We ran r2SCAN on LuCo5P3 (Pnma) and found that its mean net atomic charge of Lu from Bader analysis is 1.70 e, its mean net atomic charge of Co from Bader analysis is 0.09 e and its mean net atomic charge of P from Bader analysis is -0.71 e. When Sr3CaCu (Pm-3m) is calculated with r2SCAN, the mean net atomic charge of Sr from Bader analysis is 1.04 e, the mean net atomic charge of Ca from Bader analysis is -0.87 e and the mean net atomic charge of Cu from Bader analysis is -2.26 e. When Hf4SiC2P (P-6m2) is calculated with r2SCAN, the mean net atomic charge of Hf from Bader analysis is 1.81 e, the mean net atomic charge of Si from Bader analysis is -1.25 e, the mean net atomic charge of C from Bader analysis is -2.19 e and the mean net atomic charge of P from Bader analysis is -1.60 e. We ran r2SCAN on NaUO2(BO3) (Pbcm) and found that its mean net atomic charge of Na from Bader analysis is 0.91 e, its mean net atomic charge of U from Bader analysis is 3.08 e, its mean net atomic charge of B from Bader analysis is 2.42 e and its mean net atomic charge of O from Bader analysis is -1.28 e.